Calculated properties

Sc5Pd2Ga5 in Immm was studied in DFT-r2SCAN, where its N_3d(EF) of Sc in states/(eV·Sc atom) equals 0.86, its N_4d(EF) of Pd in states/(eV·Pd atom) equals 0.29, its N_4s(EF) of Ga in states/(eV·Ga atom) equals 0.024 and its N_4p(EF) of Ga in states/(eV·Ga atom) equals 0.50. Within DFT-r2SCAN, Be3Cu4Sc2 in #69 is found to have a N_3d(EF) of Sc in states/(eV·Sc atom) of 0.89 and a N_3d(EF) of Cu in states/(eV·Cu atom) of 0.13. Within DFT-r2SCAN, Ag8VS6 in Pmn21 is found to have a N_4d(EF) of Ag in states/(eV·Ag atom) of 0.017, a N_3d(EF) of V in states/(eV·V atom) of 0.95 and a N_3p(EF) of S in states/(eV·S atom) of 0.075. Within DFT-r2SCAN, LaPdAuGa2 in P4/nmm is found to have a N_5d(EF) of La in states/(eV·La atom) of 0.84, a N_4f(EF) of La in states/(eV·La atom) of 0.079, a N_4d(EF) of Pd in states/(eV·Pd atom) of 0.28, a N_5d(EF) of Au in states/(eV·Au atom) of 0.091, a N_4s(EF) of Ga in states/(eV·Ga atom) of 0.048 and a N_4p(EF) of Ga in states/(eV·Ga atom) of 0.50. SbTeSe in #12 was studied in r2SCAN+rVV10, where its N_5s(EF) of Sb in states/(eV·Sb atom) equals 0.007, its N_5p(EF) of Sb in states/(eV·Sb atom) equals 0.005, its N_5s(EF) of Te in states/(eV·Te atom) equals 0.00, its N_5p(EF) of Te in states/(eV·Te atom) equals 0.022 and its N_4p(EF) of Se in states/(eV·Se atom) equals 0.023. Pt6MoNb in #25 was studied in DFT-r2SCAN, where its N_4d(EF) of Nb in states/(eV·Nb atom) equals 0.52, its N_4d(EF) of Mo in states/(eV·Mo atom) equals 1.14 and its N_5d(EF) of Pt in states/(eV·Pt atom) equals 0.35. ScTi2Mn9 in R-3m was studied in DFT-r2SCAN, where its N_3d(EF) of Sc in states/(eV·Sc atom) equals 0.34, its N_3d(EF) of Ti in states/(eV·Ti atom) equals 0.50 and its N_3d(EF) of Mn in states/(eV·Mn atom) equals 0.40. Within DFT-r2SCAN, Pt4Ni3Ti in #139 is found to have a N_3d(EF) of Ti in states/(eV·Ti atom) of 0.45, a N_3d(EF) of Ni in states/(eV·Ni atom) of 1.51 and a N_5d(EF) of Pt in states/(eV·Pt atom) of 0.52. Li6Sb2S7 in C2/m was studied in DFT-r2SCAN, where its N_5s(EF) of Sb in states/(eV·Sb atom) equals 0.10, its N_5p(EF) of Sb in states/(eV·Sb atom) equals 0.044 and its N_3p(EF) of S in states/(eV·S atom) equals 0.082. Within DFT-r2SCAN, Ga2PtSrSi in #44 is found to have a N_4d(EF) of Sr in states/(eV·Sr atom) of 0.34, a N_5d(EF) of Pt in states/(eV·Pt atom) of 0.28, a N_4s(EF) of Ga in states/(eV·Ga atom) of 0.044, a N_4p(EF) of Ga in states/(eV·Ga atom) of 0.23 and a N_3p(EF) of Si in states/(eV·Si atom) of 0.27. Within DFT-r2SCAN, SrCuZn in P-6m2 is found to have a N_4d(EF) of Sr in states/(eV·Sr atom) of 0.66, a N_3d(EF) of Cu in states/(eV·Cu atom) of 0.067 and a N_3d(EF) of Zn in states/(eV·Zn atom) of 0.005. Within r2SCAN+rVV10, AgTe2 in Pa-3 is found to have a N_4d(EF) of Ag in states/(eV·Ag atom) of 0.24, a N_5s(EF) of Te in states/(eV·Te atom) of 0.010 and a N_5p(EF) of Te in states/(eV·Te atom) of 0.72.